Calculated properties

## orthorhombic Ni3CoZr2Ge3 (Amm2, no. 38), +1% (001) biaxial strain
HSE06 results
electronic density of states near the Fermi level (within about 0.2 eV): 0.428 states/eV per atom
energy difference ΔE with respect to the unstrained lattice: 3.077 meV atom⁻¹
mean in-plane stress σ∥ (positive = tensile): 3.472 GPa

## TiAs (P-6m2), -3% biaxial strain in the (0001) plane
HSE12s results
electronic density of states near the Fermi level (within about 0.2 eV): 0.203 states/eV per atom
spin polarisation near the Fermi level: 15.71 %
maximum site-projected spin moment: 0.698 Bohr magnetons
energy difference ΔE with respect to the unstrained lattice: 21.58 meV atom⁻¹
mean in-plane stress σ∥ (positive = tensile): -6.985 GPa